rhombohedral Li₂HCl in R-3m; SCAN; cell volume V (hexagonal axes) 157.1 Å³; number of atoms in the cell 12
B3 AlP; RPBE; cell volume V 170.7 Å³; number of atoms in the cell 8